{"formula": "orthorhombic Mo3V3W2", "sg": "Immm", "xc": "DFT (r2SCAN)", "conventional cell volume [Å³]": 236.2, "number of formula units Z": 2}
{"formula": "tetragonal Cu3PdSb4Sr2", "sg": "P-4m2", "xc": "DFT (r2SCAN)", "cell volume [Å³]": 226.8, "number of atoms in the cell": 10, "volume per atom [Å³]": 22.68}